We ran r2SCAN+rVV10 on the (001) surface of In5P3S3 (Cm) (remark: may be polar) and found that its surface formation energy is 0.80 J/m².

We ran DFT-r2SCAN on Li2ScAsSe4 (P2/m) and found that its electron mass parallel to the b-axis is 0.18 m0, its effective mass mn* for electrons 7° away from the a axis is 0.41 m0 and its effective mass of electrons at an angle of 7° to the normal of the ab plane is 0.61 m0.